Simulation summary

Calculations on cubic La3InB [Pm-3m, cubic] with DFT-r2SCAN yield an energy above the convex hull of 196 meV per atom, a cohesive energy Ec of 4.35 eV atom⁻¹, a total DOS at the Fermi energy of 1.05 per eV per atom, a band-structure Sommerfeld coefficient γ_band of 12.30 mJ/(mol K²) and a D_calc of 5.89 g/cm^3. With DFT-r2SCAN, we obtain for tetragonal LaNi2Sn2 [P4/nmm, tetragonal] an energy above the convex hull of 0.0 meV per atom, a cohesive energy Ec of 4.53 eV atom⁻¹, a total DOS at the Fermi energy of 0.63 per eV per atom, a band-structure Sommerfeld coefficient γ_band of 7.45 mJ/(mol K²), a D_calc of 8.07 g/cm^3 and an E_form (SOC) of -0.575 eV atom⁻¹. Calculations on tetragonal Sc5NiRh4 [P4/mmm, tetragonal] with DFT-r2SCAN yield an energy above the convex hull of 7 meV per atom, a cohesive energy Ec of 5.60 eV atom⁻¹, a total DOS at the Fermi energy of 0.44 per eV per atom, a band-structure Sommerfeld coefficient γ_band of 10.3 mJ/(mol K²) and a D_calc of 7.06 g/cm^3. With DFT-r2SCAN, we obtain for tetragonal TiPd5Au2 [I4/mmm, tetragonal] an energy above the convex hull of 4 meV per atom, a cohesive energy Ec of 4.40 eV atom⁻¹, a total DOS at the Fermi energy of 0.42 per eV per atom, a band-structure Sommerfeld coefficient γ_band of 7.92 mJ/(mol K²), a D_calc of 13.03 g/cm^3 and an E_form (SOC) of -0.402 eV atom⁻¹. Calculations on cubic Bi12NbO20 [I23, cubic] with DFT-r2SCAN yield an energy above the convex hull of 31 meV per atom, a cohesive energy Ec of 4.17 eV atom⁻¹, a total DOS at the Fermi energy of 0.15 per eV per atom, a band-structure Sommerfeld coefficient γ_band of 11.9 mJ/(mol K²), a D_calc of 8.84 g/cm^3 and an E_form (SOC) of -1.282 eV atom⁻¹. With DFT-r2SCAN, we obtain for monoclinic SrAu6Ge2 [C2/m, monoclinic] an energy above the convex hull of 85 meV per atom, a cohesive energy Ec of 3.58 eV atom⁻¹, a total DOS at the Fermi energy of 0.31 per eV per atom, a band-structure Sommerfeld coefficient γ_band of 6.48 mJ/(mol K²), a D_calc of 12.51 g/cm^3 and an E_form (SOC) of -0.239 eV atom⁻¹. With DFT-r2SCAN, we obtain for monoclinic Ag2InGa6 [C2/m, monoclinic] an energy above the convex hull of 99 meV per atom, a cohesive energy Ec of 2.72 eV atom⁻¹, a total DOS at the Fermi energy of 0.33 per eV per atom, a band-structure Sommerfeld coefficient γ_band of 6.93 mJ/(mol K²) and a D_calc of 7.17 g/cm^3. Calculations on La2Ni3PtSb4 [P-4m2] with DFT-r2SCAN yield an energy above the convex hull of 25 meV per atom, a cohesive energy Ec of 4.57 eV atom⁻¹, a total DOS at the Fermi energy of 0.39 per eV per atom, a band-structure Sommerfeld coefficient γ_band of 9.1 mJ/(mol K²), a D_calc of 9.02 g/cm^3 and an E_form (SOC) of -0.789 eV atom⁻¹. With DFT-r2SCAN, we obtain for La2Ir4InSb3 [P-4m2] an energy above the convex hull of 15 meV per atom, a cohesive energy Ec of 5.36 eV atom⁻¹, a total DOS at the Fermi energy of 0.60 per eV per atom, a band-structure Sommerfeld coefficient γ_band of 14.2 mJ/(mol K²), a D_calc of 11.7 g/cm^3 and an E_form (SOC) of -0.708 eV atom⁻¹. With DFT-r2SCAN, we obtain for orthorhombic Hf3Ti2Zn3 [Immm, orthorhombic] an energy above the convex hull of 42 meV per atom, a cohesive energy Ec of 4.28 eV atom⁻¹, a total DOS at the Fermi energy of 0.51 per eV per atom, a band-structure Sommerfeld coefficient γ_band of 9.60 mJ/(mol K²), a D_calc of 9.68 g/cm^3 and an E_form (SOC) of -0.173 eV atom⁻¹. Calculations on triclinic AgSe6I2 [P-1, triclinic] with r²SCAN+rVV10 yield an energy above the convex hull of 28 meV per atom, a cohesive energy Ec of 2.51 eV atom⁻¹, a total DOS at the Fermi energy of 0.53 per eV per atom, a band-structure Sommerfeld coefficient γ_band of 11.16 mJ/(mol K²), a D_calc of 5.35 g/cm^3 and an E_form (SOC) of -0.037 eV atom⁻¹. With DFT-r2SCAN, we obtain for Ru2VGe [Fm-3m] an energy above the convex hull of 0.0 meV per atom, a cohesive energy Ec of 5.71 eV atom⁻¹, a total DOS at the Fermi energy of 0.65 per eV per atom, a band-structure Sommerfeld coefficient γ_band of 6.16 mJ/(mol K²) and a D_calc of 10.1 g/cm^3. Calculations on monoclinic Rh5Sn [C2/m, monoclinic] with DFT-r2SCAN yield an energy above the convex hull of 54 meV per atom, a cohesive energy Ec of 5.22 eV atom⁻¹, a total DOS at the Fermi energy of 1.25 per eV per atom, a band-structure Sommerfeld coefficient γ_band of 17.64 mJ/(mol K²), a D_calc of 11.96 g/cm^3 and an E_form (SOC) of -0.137 eV atom⁻¹. Calculations on orthorhombic Cs2BaTlSb2 [Pmc21, orthorhombic] with r²SCAN+rVV10 yield an energy above the convex hull of 18 meV per atom, a cohesive energy Ec of 2.68 eV atom⁻¹, a total DOS at the Fermi energy of 0.21 per eV per atom, a band-structure Sommerfeld coefficient γ_band of 3.00 mJ/(mol K²), a D_calc of 5.79 g/cm^3 and an E_form (SOC) of -0.726 eV atom⁻¹. Calculations on tetragonal TiTaFeRu [P4mm, tetragonal] with DFT-r2SCAN yield an energy above the convex hull of 65 meV per atom, a cohesive energy Ec of 6.30 eV atom⁻¹, a total DOS at the Fermi energy of 0.55 per eV per atom, a band-structure Sommerfeld coefficient γ_band of 5.16 mJ/(mol K²), a D_calc of 11.06 g/cm^3 and an E_form (SOC) of -0.405 eV atom⁻¹. Calculations on tetragonal SrPd4In2 [I4/mcm, tetragonal] with DFT-r2SCAN yield an energy above the convex hull of 6 meV per atom, a cohesive energy Ec of 3.95 eV atom⁻¹, a total DOS at the Fermi energy of 0.42 per eV per atom, a band-structure Sommerfeld coefficient γ_band of 6.93 mJ/(mol K²) and a D_calc of 8.70 g/cm^3. With DFT-r2SCAN, we obtain for orthorhombic La5RuGa2 [Pbam, orthorhombic] an energy above the convex hull of 2 meV per atom, a cohesive energy Ec of 4.44 eV atom⁻¹, a total DOS at the Fermi energy of 0.85 per eV per atom, a band-structure Sommerfeld coefficient γ_band of 16.08 mJ/(mol K²) and a D_calc of 6.60 g/cm^3. With DFT-r2SCAN, we obtain for Ni7Ge [Fm-3m] an energy above the convex hull of 21 meV per atom, a cohesive energy Ec of 4.66 eV atom⁻¹, a total DOS at the Fermi energy of 0.85 per eV per atom, a band-structure Sommerfeld coefficient γ_band of 16.00 mJ/(mol K²) and a D_calc of 9.28 g/cm^3. Calculations on orthorhombic WPd2 [Immm, orthorhombic] with DFT-r2SCAN yield an energy above the convex hull of 43 meV per atom, a cohesive energy Ec of 5.43 eV atom⁻¹, a total DOS at the Fermi energy of 0.55 per eV per atom, a band-structure Sommerfeld coefficient γ_band of 3.87 mJ/(mol K²), a D_calc of 14.81 g/cm^3 and an E_form (SOC) of -0.025 eV atom⁻¹. With r²SCAN+rVV10, we obtain for Cs5Mn2S6 [C2/c] an energy above the convex hull of 68 meV per atom, a cohesive energy Ec of 3.45 eV atom⁻¹, a total DOS at the Fermi energy of 0.64 per eV per atom, a band-structure Sommerfeld coefficient γ_band of 19.5 mJ/(mol K²) and a D_calc of 3.70 g/cm^3. Calculations on tetragonal TiNi9Ga2 [P4/mmm, tetragonal] with DFT-r2SCAN yield an energy above the convex hull of 0.0 meV per atom, a cohesive energy Ec of 4.70 eV atom⁻¹, a total DOS at the Fermi energy of 0.63 per eV per atom, a band-structure Sommerfeld coefficient γ_band of 17.9 mJ/(mol K²) and a D_calc of 8.87 g/cm^3. Calculations on tetragonal CaLa2Pt4Ga3 [P-4m2, tetragonal] with DFT-r2SCAN yield an energy above the convex hull of 91 meV per atom, a cohesive energy Ec of 5.13 eV atom⁻¹, a total DOS at the Fermi energy of 0.66 per eV per atom, a band-structure Sommerfeld coefficient γ_band of 15.5 mJ/(mol K²), a D_calc of 10.41 g/cm^3 and an E_form (SOC) of -0.989 eV atom⁻¹. With DFT-r2SCAN, we obtain for hexagonal La2Pd7Al12 [P-6, hexagonal] an energy above the convex hull of 14 meV per atom, a cohesive energy Ec of 4.60 eV atom⁻¹, a total DOS at the Fermi energy of 0.25 per eV per atom, a band-structure Sommerfeld coefficient γ_band of 12.6 mJ/(mol K²) and a D_calc of 6.19 g/cm^3. Calculations on Sr2TlN [Cmcm] with r²SCAN+rVV10 yield an energy above the convex hull of 0.0 meV per atom, a cohesive energy Ec of 3.42 eV atom⁻¹, a total DOS at the Fermi energy of 0.40 per eV per atom, a band-structure Sommerfeld coefficient γ_band of 3.76 mJ/(mol K²), a D_calc of 6.36 g/cm^3 and an E_form (SOC) of -0.690 eV atom⁻¹.